| compound | method | remark | Cahill-Pohl minimum thermal conductivity at 300 K [W/(m K)] | Cahill-Pohl minimum thermal conductivity at high temperature [W/(m K)] | longitudinal speed of sound [km/s] | transverse speed of sound [km/s] |
|---|---|---|---|---|---|---|
| a-As40S60 | r²SCAN+rVV10 | a learned potential made the glass; its conductivities tend to be high | 0.33 | 0.33 | 2.54 | 1.37 |
| a-Ge33Te61Se6 | r²SCAN+rVV10 | a learned potential made the glass; its conductivities tend to be high | 0.26 | 0.26 | 2.29 | 1.27 |
| a-Al0.65Si0.35O1.117N0.372 | r²SCAN+rVV10 | a learned potential made the glass | 1.4 | 1.9 | 8.15 | 4.54 |